Formula & Space group & Case & Theory & Result \\
\hline
VIrAl₂ & Fm-3m, no. 225 & - & r2SCAN & magnetic moment at the V site 2.26 Bohr magnetons; magnetic moment at the Ir site 0.13 Bohr magnetons \\
AgPtSbS₃ & P2₁2₁2₁, no. 19 & - & r2SCAN shifted to the HSE06 gap & calculated onset–gap separation (E_onset − E_gap) 0.15 eV; photon energy hν at the 10 per micron onset of direct absorption 2.22 eV; direct absorption coefficient at 589 nm 5.9 per μm; theoretical maximum power conversion efficiency of a 0.5 μm thick solar cell from direct absorption 25.2 % \\
Fe₃Ir₁₃ & Amm2, no. 38 & - & r2SCAN & bandgap calculated with spin–orbit coupling (SOC) 0.00 eV \\
Gd2CuO4 & Cmce & at 300 K & r2SCAN & median mean free path (MFP) of heat-conducting phonons 18 nm; median group velocity vg of the heat carriers 2.8 km/s; κ-weighted median phonon relaxation time 6.5 ps \\